Compound; Space group; Method; Result
Th3ZrTiN5; Cm; GGA-PBEsol; "conventional cell volume 282.6 Å³; number of formula units Z 2"
Ru2PtCuAl; I4mm; SevenNet-l3i5 (machine-learned potential); "conventional cell volume 134.9 Å³; number of atoms in the cell 10"
cubic Si7C; P-43m; GGA-PBE; "conventional cell volume (Z = 1) 139.7 Å³; volume per atom 17.47 Å³"
Ta3B4C; P63/mmc; r²SCAN; "conventional cell volume 153.4 Å³; number of atoms in the cell 16; volume per atom 9.590 Å³"
rhombohedral In8Al24SbP31; R3m; r2SCANh; conventional cell volume (hexagonal axes, 192 atoms) 4193 Å³
triclinic Cs2HgZn2H6; P-1; r²SCAN; "conventional cell volume 242.8 Å³; number of atoms in the cell 11; volume per atom 22.07 Å³"
ZnTa2O6; C2/m; MS2; "conventional cell volume 220.3 Å³; number of atoms in the cell 18"
orthorhombic MgCdHgS3; Imm2; r²SCAN; "conventional cell volume 295.7 Å³; number of atoms in the cell 12"
CrTiO2N; P-1; r²SCAN; "conventional cell volume 100.3 Å³; number of atoms in the cell 10; volume per atom 10.03 Å³"
triclinic Zn3PbHg2S6; P1; MACE-MPA-0 (machine-learned potential); "conventional cell volume 292.6 Å³; number of formula units Z 1"
stannite-type Cu2ZnSiTe4; -; B3LYP; conventional cell volume (Z = 2) 455.1 Å³
Y3Cu3PdGa4; Imm2; PET-MAD-S 1.6 (machine-learned potential); conventional cell volume (Z = 2) 396.7 Å³
tetragonal AlS; I4/mmm; r²SCAN; conventional cell volume (Z = 4) 138.7 Å³
orthorhombic KBa2NpS5; Immm; r2SCAN+rVV10; conventional cell volume (18 atoms) 564.7 Å³
trigonal NbVW; P-3m1; r²SCAN; "conventional cell volume 94.03 Å³; number of formula units Z 2"
cubic Pr4NiCd; F-43m; GGA-PBE; conventional cell volume (Z = 16) 2773 Å³
PdPt3; I4/mmm; r²SCAN; conventional cell volume (8 atoms) 121.6 Å³
trigonal Cd3Hg2Zn3S8; P3m1; GGA-PBEsol; "conventional cell volume 365.0 Å³; number of formula units Z 1"
orthorhombic NiAuZn10; Imm2; GGA-PBEsol; "conventional cell volume 326.7 Å³; number of atoms in the cell 24"
rhombohedral In2GaP3; R3; HSE; "conventional cell volume (hexagonal axes, 36 atoms) 858.2 Å³; volume per atom 23.84 Å³"
cubic Ba2YReO6; Fm-3m; r²SCAN; "conventional cell volume 589.2 Å³; number of formula units Z 4"
tetragonal V6Hg2N; P4/mmm; SevenNet-0 (machine-learned potential); "conventional cell volume 126.2 Å³; number of atoms in the cell 9; volume per atom 14.02 Å³"
rhombohedral FePt; R-3m; SCAN+rVV10; "conventional cell volume (hexagonal axes) 80.64 Å³; number of atoms in the cell 6"
cubic MnRhNiGe; F-43m; GGA-PBE; conventional cell volume (Z = 4) 212.0 Å³